Calculated properties

Calculations on Cr7Pb (space group No. 139) with r2SCAN meta-GGA (remark: doubtful: it relaxed to a cell whose proportions differ from the given one's by over 8%) yield a transverse speed of sound in a polycrystal of 2.909 km/s and an elastic Debye temperature of 379.7 K. With r²SCAN+rVV10, we obtain for GePbS4Tl2 (space group No. 14) a mean Bader charge (Tl) of 0.62 e, a mean Bader charge (Pb) of 1.08 e, a mean Bader charge (Ge) of 1.40 e and a mean Bader charge (S) of -0.93 e. Calculations on a magnesium-on-cadmium antisite defect (Mg_Cd) in ordered Mg0.5Cd0.5GeAs2 (space group No. 82) (in the growth that favours it most) with r²SCAN+rVV10 with HSE06 band edges yield a formation energy with Fermi level at valence band top (charge 0) of 0.03 eV and a formation energy with Fermi level at valence band top (charge -1) of 2.05 eV. With r2SCAN meta-GGA, we obtain for Ca2LiN3Si (space group No. 14) (at 300 K) a frequency below which heat is carried (50%) of 66 cm-1 and a frequency below which heat is carried (90%) of 243 cm-1.